Calculated properties

| crystal | space group | theory | isotropic Eliashberg Tc [K] |
|---|---|---|---|
| rhombohedral MoVTi₃C₅ | R3m, rhombohedral | isotropic Eliashberg theory in PBEsol | 3.4 |